When Ba2CuScO4 [P4/mmm] is calculated with a model fitted to full electron-phonon transport (PBEsol, on bands fitted to HSE06's), the highest direction-averaged electron power factor (PF), modelled by a fit to full matrix elements is 4.3 μW/(cm K²). When trigonal LiNbO3 is calculated with a model fitted to full electron-phonon transport (PBEsol, on bands fitted to HSE06's, with spin-orbit coupling), the highest direction-averaged electron power factor (PF), modelled by a fit to full matrix elements is 9.2 μW/(cm K²). We ran a model fitted to full electron-phonon transport (PBEsol, on bands fitted to HSE06's, with spin-orbit coupling) on tetragonal ZnGa2SiAs4 [I-42m] (carriers: electrons) (remark: not converged) and found that its highest direction-averaged electron power factor (PF), modelled by a fit to full matrix elements is 54 μW/(cm K²).